DFT results

[SevenNet-l3i5 (machine-learned potential)] Nb-Mo-W compound Nb₁₂Mo₃W (I4/mmm): energy of formation = -0.06 eV/atom
[r²SCAN] NiSi/InGaAs₂(110) interface: interface energy = 1.08 J/m²
[r²SCAN] Ga₈P₃As₄Sb (Pm): theoretical band gap = 0.72 eV
[r2SCAN+D3(BJ)-ATM] Cd3Zn2Se3Te2 (P1), In substituting for Zn (next to 3 Se and 1 Te), 1 in 6 (remark: doubtful: the moment doesn't fit the electron count, so bands are partly filled on this k-mesh): theoretical widest gap near the Fermi level = 0.542 eV, theoretical gap between filled and empty levels = 0.000 eV
[r2SCAN+U] Hg2WO4 (C2/c): net moment = 0.00 μB/atom
[r2SCAN+rVV10] Rb₂MnSeS₂ (C2/m): energy of formation = -1.08 eV/atom
[r2SCAN+rVV10] In₂Ga₂SSe₃ (Pm) (remark: doubtful: it includes the strain energy of another functional's geometry): energy of formation = -0.67 eV/atom
[r2SCAN and HSE06] GdMoO₄F (P2₁/c): electronic permittivity = 3.37, ionic permittivity = 6.84, refractive index = 1.84, birefringence = 0.045, reflectance below the gap = 0.087, electronic polarisability = 10.7 Å³ per formula unit
[rVV10] Ti₄ZrS₅Se₅ (P3m1): lowest optical phonon at the zone centre (negative if imaginary) = 16.62 cm⁻¹
[r2SCAN+rVV10 shifted to the HSE06 gap] GeSbP (Pm): theoretical onset above band gap = 0.13 eV, onset of direct absorption at 10 per μm = 1.85 eV, direct absorption at 589 nm = 22 per μm, efficiency of an ideal solar cell 0.5 μm thick by direct absorption = 15.2 %
[r²SCAN] Ce3UN6 (R-3): mean electron mass = 46.00 m_e
[r²SCAN] AgRuTeO₆ (P3̄1c), temperature: 600 K: median speed (heat carriers along the best direction) = 2.2 km/s, median lifetime (heat carriers along the best direction) = 4.1 ps
[r2SCAN with spin–orbit coupling] ThGeSe (I4/mmm), holes (remark: The undoped crystal's own electrons and holes change the coefficient by 10 μV/K or more up to 10²¹ per cm³ at 300 K, up to 10²¹ at 600 K and up to 10²¹ at 900 K, and the second set's often at heavier doping and lower temperature too. Those values hang on the overlap, and on giving electrons and holes the same relaxation time. r2SCAN can close a real gap): Seebeck coefficient at 300 K (doping 1e+18 per cm³) = 46 μV/K, Seebeck coefficient at 300 K (doping 1e+19 per cm³) = 46 μV/K, Seebeck coefficient at 300 K (doping 1e+20 per cm³) = 44 μV/K
[r²SCAN] Ti-Pd-Zn compound Ti₃Pd₄Zn₄ (Immm): nearest neighbours (Zn–Zn) = 2.66 Å, nearest neighbours (Pd–Zn) = 2.67 Å, nearest neighbours (Ti–Pd) = 2.69 Å
[r²SCAN] lanthanum platinum zinc silicide (La₃Pt₂Zn₂Si₄) (Immm): states at the Fermi level per eV per atom of its element (La 5d) = 0.59, states at the Fermi level per eV per atom of its element (La 4f) = 0.071, states at the Fermi level per eV per atom of its element (Pt 5d) = 0.21, states at the Fermi level per eV per atom of its element (Zn 3d) = 0.007, states at the Fermi level per eV per atom of its element (Si 3p) = 0.30
[r²SCAN] EuSb2O6 (P-31m): nearest neighbours (Sb–O) = 2.01 Å, nearest neighbours (Eu–O) = 2.51 Å
[r2SCAN+rVV10] KY₃ThCoNi₂C₉ (Pmn2₁): work of adhesion to Mg(0001) by r2SCAN+rVV10 = 0.42 J/m², wetting ratio with Mg(0001) by r2SCAN+rVV10 = 0.29
[r²SCAN] bismuth gallium oxide (Bi₂GaO₅) (C2/c), (2 0 1̄) surface, terminated by O over O and Bi: tensile surface stress averaged over directions = 0.7 N/m
[r2SCAN+rVV10] C₁₈H₁₇NO₄ (P2₁): energy above hull = 203 meV/atom, cohesive energy = 5.07 eV/atom, density = 1.42 g/cm³
[r²SCAN] Rh-Ir-Pt compound RhIrPt (I4mm): states at Fermi level with spin-orbit coupling = 1.32 per eV per atom, cohesive energy with spin-orbit coupling = 5.59 eV/atom
[PBEsol] scandium gallium nitride (ScGaN₂) (R3̄m), under 5 GPa pressure: volume = 10.0 Å³/atom
[r²SCAN] Na2ScTiS4 (P2/m): hole mass (along b) = 1.1 m_e, hole mass (along c) = 5.0 m_e, hole mass (normal to the bc plane) = 40 m_e
[HSE06] potassium cerium holmium sulfide (K₂CeHo₂S₆) (C2/m) (remark: 4f levels left out): theoretical least direct gap = 2.57 eV
[r²SCAN] zirconium nickel silicide (ZrNi₆Si₄) (P6̄m2): mean Bader basin volume (Zr) = 13.4 Å³, mean Bader basin volume (Ni) = 11.9 Å³, mean Bader basin volume (Si) = 11.8 Å³
[MACE-MPA-0 (machine-learned potential)] Fe2Co (I4/mmm): energy of formation = -0.04 eV/atom
[rSCAN] Ti-Pd compound Ti₅Pd (P4/mmm): density of states within about 0.2 eV of the Fermi level = 1.159 states/eV per atom
[r2SCAN+U] strontium plutonium oxide (Sr₅Pu₃O₁₂) (Amm2): theoretical band gap = 0.27 eV
[PBEsol] Zn₂Sn₂BiAsSb₂ (P1), +1.2% axial strain in the [001] direction: density of states within about 0.2 eV of the Fermi level = 0.047 states/eV per atom, energy relative to the unstrained cell = 0.800 meV/atom, uniaxial stress, positive in tension = 0.742 GPa
[r²SCAN] hollandite BaRu₆O₁₂ (P4/n): rms displacement along one axis at 0 K (Ba) = 0.041 Å, rms displacement along one axis at 0 K (Ru) = 0.030 Å, rms displacement along one axis at 0 K (O) = 0.052 Å
[r²SCAN] Ca-Ir-Ga-Al compound CaIrGaAl₃ (Pmma): colour CIELAB (L*) = 79, colour CIELAB (a*) = -1, colour CIELAB (b*) = -2, colour CIELAB (C*) = 2
[HSE06] indium gallium aluminum phosphide (InGaAl₅P₇) (R3m), +2% (0001) biaxial strain: lattice constant a = 3.990 Å, lattice constant c = 66.50 Å, density = 2.913 g/cm³, mean distance to the nearest neighbour = 2.383 Å, shortest distance from P to its first shell of neighbours = 2.356 Å, longest distance from P to its first shell of neighbours = 2.554 Å
[r2SCAN+rVV10] NaCl5 (Cm): mean Bader charge (Na) = 0.89 e, mean Bader charge (Cl) = -0.18 e